Simulation summary

[r2SCAN+rVV10] RbCd4Sb3 (P4/mmm, tetragonal): unit-cell volume (8 atoms) = 246.8 Å³
[MACE-MPA-0 (machine-learned potential)] Cd7Se6Te (R3m, rhombohedral): volume of the unit cell (hexagonal axes, 42 atoms) = 1310 Å³
[r2SCAN meta-GGA] Y12Co5Ga (Immm): unit cell volume = 880.6 Å³, number of atoms in the cell = 36, volume per atom = 24.46 Å³
[r2SCAN meta-GGA] Ge2SiO6 (P21/c, monoclinic): volume of the unit cell = 158.0 Å³, number of atoms in the cell = 18